Simulation summary

With DFT (LDA), we obtain for BiSb3SeTe5 [Cm] a unit cell volume (20 atoms) of 612.1 Å³ and a volume per atom of 30.61 Å³.
With DFT-PBEsol, we obtain for UAsS [I4/mmm, no. 139] a unit cell volume (12 atoms) of 228.7 Å³ and a volume per atom of 19.06 Å³.
Calculations on Zr2S3Te [P3m1, no. 156] with rVV10 yield a unit cell volume of 150.4 Å³ and a number of formula units Z of 1.
With SevenNet-0 (machine-learned potential), we obtain for NbRu3 [Pmm2] a unit cell volume of 59.79 Å³ and a number of atoms in the cell of 4.